* MgSc2S4 (Cmmm): r2SCAN total magnetic moment 0.00 μB/formula unit
* LiGeBO4 (I-4): r²SCAN+rVV10 total magnetic moment 0.00 μB/formula unit